Calculated properties

We ran DFT (r2SCAN) on Sc2ZrCo (space group Pnma, No. 62) and found that its bulk elastic modulus is 84 GPa.
When C14H10CdN6S2 (space group P-1, No. 2) is calculated with r2SCAN+rVV10, the bulk elastic modulus is 16 GPa.
We ran DFT (r2SCAN) on Sc4O4S3 (space group Amm2, No. 38) and found that its bulk elastic modulus is 118 GPa.
When La2PtZn (space group P21/m, No. 11) is calculated with DFT (r2SCAN), the bulk elastic modulus is 60 GPa.
We ran DFT (r2SCAN) on BaCa2Ag2 (space group P21/m, No. 11) and found that its bulk elastic modulus is 26 GPa.
When MgCdZnSe3 (space group P1, No. 1) is calculated with MACE-MPA-0 (machine-learned potential), the bulk elastic modulus is 46 GPa.
When SrMgSn(PO4)2 (space group P-1, No. 2) is calculated with DFT (r2SCAN), the bulk elastic modulus is 36 GPa.
When Ba4SrCa4 (space group I4/mmm, No. 139) is calculated with DFT (r2SCAN), the bulk elastic modulus is 11 GPa.
When ZrNb2C3 (space group Immm, No. 71) is calculated with DFT (r2SCAN), the bulk elastic modulus is 284 GPa.
When K3Cu2HP4O14 (space group P-1, No. 2) is calculated with DFT (r2SCAN), the bulk elastic modulus is 44 GPa.
We ran DFT (r2SCAN) on CrPt5 (space group Cmmm, No. 65) and found that its bulk elastic modulus is 245 GPa.
We ran DFT (r2SCAN) on ordered Ga0.5Al0.5N (space group F-43m, No. 216) and found that its bulk elastic modulus is 204 GPa.